Simulation summary

| compound | space group | functional | result | experiment |
|---|---|---|---|---|
| triclinic Ag3CsF6 | P1 | r2SCAN | hole mass along an axis tilted 20° from [10−1] 1.4 m_0; hole mass 20° off the (010) normal 2.1 m_0 | - |
| tetragonal In2LiKBr8 | I-4m2 | r2SCAN+rVV10 | effective mass of holes in the a–b plane 6.8 m_0; effective mass of holes in the c direction 1.9 m_0 | - |
| Tl2CrHf2S6 | C2/m | r2SCAN | b-axis hole effective mass 1.1 m_0; hole mass along an axis tilted 6° from [101] 1.6 m_0; hole mass along an axis tilted 6° from [10−1] 11 m_0 | - |
| Rb2TaNiS4 | Fddd | r2SCAN+rVV10 | hole effective mass along a 4.7 m_0; b-axis hole effective mass 16 m_0 | - |
| huntite-type TbCr3B4O12 | - | r2SCAN+U | effective mass of holes in the a–b plane 3.6 m_0; effective mass of holes in the c direction 3.7 m_0 | - |
| GdSI | Pmmn | r2SCAN+rVV10 | effective mass of holes in the c direction 0.78 m_0; hole effective mass along a 1.4 m_0; b-axis hole effective mass 1.4 m_0 | - |
| Rb2Pd3Se4 | Fmmm | r2SCAN+rVV10 | b-axis hole effective mass 1.1 m_0; effective mass of holes in the c direction 1.3 m_0; hole effective mass along a 4.3 m_0 | - |
| trigonal V2LuRb3O8 | P-3m1 | r2SCAN | effective mass of holes in the a–b plane 8.1 m_0; effective mass of holes in the c direction 4.0 m_0 | - |
| CaCuF4 | Cmc21 | r2SCAN | effective mass of holes in the c direction 16 m_0 | - |
| orthorhombic PaMnNaSe4 | Imma | r2SCAN+rVV10 | hole effective mass along a 0.73 m_0; b-axis hole effective mass 8.5 m_0; effective mass of holes in the c direction 49 m_0 | - |
| rhombohedral Ag3PS3 | R3c | r2SCAN | effective mass of holes in the a–b plane 0.46 m_0; effective mass of holes in the c direction 1.2 m_0 | - |
| tetragonal GaZn2NaSe4 | I-42m | r2SCAN+rVV10 | effective mass of holes in the a–b plane 0.94 m_0; effective mass of holes in the c direction 0.66 m_0 | - |
| rhombohedral Al7S10 | R32 | r2SCAN | effective mass of holes in the a–b plane 21 m_0; effective mass of holes in the c direction 1.7 m_0 | - |
| trigonal Bi2PbMg2 | P-3m1 | r2SCAN+rVV10 | effective mass of holes in the a–b plane 0.26 m_0; effective mass of holes in the c direction 0.77 m_0 | - |
| monoclinic UIn2Br4F2 | C2/m | r2SCAN+rVV10 | b-axis hole effective mass 9.0 m_0; effective mass of holes at 9° to the ab-plane normal 43 m_0 | - |
| orthorhombic NbBa5N5 | Pbcm | r2SCAN | effective mass of holes in the c direction 2.1 m_0; hole effective mass along a 4.2 m_0; b-axis hole effective mass 15 m_0 | - |
| orthorhombic PuSeBr | Pmmn | r2SCAN+rVV10 | b-axis hole effective mass 14 m_0; hole effective mass along a 28 m_0 | - |
| triclinic VNiNa2S4 | P-1 | r2SCAN | effective hole mass along a direction 3° from the a axis 1.4 m_0; hole mass 4° off the (010) normal 1.9 m_0 | - |
| monoclinic sodium orthothioborate | C2/c | r2SCAN | b-axis hole effective mass 1.3 m_0; effective hole mass along a direction 7° from the a axis 2.0 m_0; effective mass of holes at 7° to the ab-plane normal 20 m_0 | - |
| monoclinic Np2NaK3Se6 | C2/m | r2SCAN+rVV10 | b-axis hole effective mass 6.3 m_0; effective mass of holes at 13° to the bc-plane normal 7.5 m_0; hole band mass in a direction inclined at 13° to [001] 15 m_0 | - |
| trigonal AgMgAcP2 | P3m1 | r2SCAN | effective mass of holes in the a–b plane 0.40 m_0; effective mass of holes in the c direction 0.84 m_0 | - |
| NiOsF6 | R-3 | r2SCAN+U | effective mass of holes in the a–b plane 12 m_0; effective mass of holes in the c direction 9.4 m_0 | - |
| hexagonal indium(III) telluride | P61 | r2SCAN+rVV10 | effective mass of holes in the a–b plane 1.3 m_0; effective mass of holes in the c direction 1.1 m_0 | In2Te3 (α, F-43m): hole mass = 1.23 m_e (334 K, Hall effect), hole mass = 1.23 m_e |
| Ca3C3Te | P-6m2 | r2SCAN | effective mass of holes in the a–b plane 0.53 m_0; effective mass of holes in the c direction 0.58 m_0 | - |
| trigonal Mn2PbK3Cl9 | P-3m1 | r2SCAN+U+rVV10 | effective mass of holes in the a–b plane 1.8 m_0; effective mass of holes in the c direction 7.6 m_0 | - |
| kononovite (NaMgSO4F) | - | r2SCAN | effective mass of holes at 21° to the bc-plane normal 5.1 m_0; b-axis hole effective mass 12 m_0; hole band mass in a direction inclined at 21° to [001] 24 m_0 | - |
| rhombohedral BiSbTe2S | R3m | r2SCAN+rVV10 | effective mass of holes in the a–b plane 0.26 m_0; effective mass of holes in the c direction 0.21 m_0 | - |
| triclinic MnY6Br10 | P-1 | r2SCAN+rVV10 | hole band mass in a direction inclined at 12° to [001] 1.2 m_0; hole mass along an axis tilted 22° from [1−1−1] 2.6 m_0; effective mass of holes at 19° to the bc-plane normal 7.3 m_0 | - |
| orthorhombic zinc carbonate | Pnma | r2SCAN | b-axis hole effective mass 2.6 m_0; effective mass of holes in the c direction 2.8 m_0; hole effective mass along a 39 m_0 | - |
| monoclinic LaCrO5H | P21/c | r2SCAN | hole mass along an axis tilted 2° from [10−1] 1.5 m_0; hole mass along an axis tilted 23° from [101] 4.7 m_0 | - |
| monoclinic Pd3AgCl8 | C2/m | r2SCAN+rVV10 | effective hole mass m_h along the reciprocal axis a* 1.2 m_0; b-axis hole effective mass 2.4 m_0; effective mass of holes in the c direction 3.3 m_0 | - |
| orthorhombic Tl2GeO3 | Cmc21 | r2SCAN+rVV10 | effective mass of holes in the c direction 1.2 m_0; hole effective mass along a 1.2 m_0; b-axis hole effective mass 3.8 m_0 | - |